DFT results

With r²SCAN, we obtain for BiPt4La6 (Cmcm) a principal EFG component V_zz at the Bi site of -17.2 ×10²¹ V/m², an EFG asymmetry parameter η at the Bi site of 0.29, a modulus of the bismuth nuclear quadrupole coupling e²Qq/h of 176 MHz and a highest nuclear quadrupole resonance frequency of bismuth of 29.1 MHz.

Calculations on KLiNb2O4 (P-3m1) with r²SCAN yield a net spin moment of 0.00 μB/atom.

With HSE, we obtain for a vacant Se site in GaMg2CuSe4 (I-42m) a (0/2+) CTL above the VBM of 0.85 eV and a (0/2+) CTL below the CBM of 1.36 eV.

With r²SCAN, we obtain for CuSeS (P2_13) a ratio of absorption cross-section to particle volume for a small sphere suspended in water at wavelengths of 400 to 700 nm of 12 μm²/μm³ and a ratio of absorption cross-section to particle volume for a small sphere suspended in water at wavelengths of 700 to 1350 nm of 21 μm²/μm³.

With r2SCAN+rVV10, we obtain for C15H9NO6 (P-1) a convex hull distance ΔE_hull of 340 meV per atom, an atomisation energy per atom of 5.36 eV per atom and a theoretical density of 1.69 g/cc.

Calculations on HfIr3 on 6H-SiC(000-1) with r2SCAN with HSE06 band edges (remark: this method failed its lab check) yield an n-SBH of 0.99 eV and a p-SBH of 1.92 eV.

With r²SCAN, we obtain for Sn5Sb (P6/mmm) an electronic DOS at the Fermi energy of 0.44 per eV per atom.

Calculations on Cu in an interstitial position in melt-quenched amorphous O66.67Ti33.33 (site-to-site average) with HSE (remark: this method missed its lab check; a learned potential made the glass) yield a vertical trap level above the valence band edge for q = +3 → +2 of 2.11 eV, a vertical CTL (+3 → +2) depth from the CBM of 2.14 eV, a vertical trap level above the valence band edge for q = +2 → +1 of 3.78 eV, a vertical CTL (+2 → +1) depth from the CBM of 0.46 eV, a vertical trap level above the valence band edge for q = +1 → +2 of 1.11 eV and a vertical CTL (+1 → +2) depth from the CBM of 3.13 eV.